Simulation summary

Calculations on Ti3VCN3 [R3m] with PBEsol (remark: without LO-TO splitting) yield a highest zone-center phonon frequency of 689 cm⁻¹.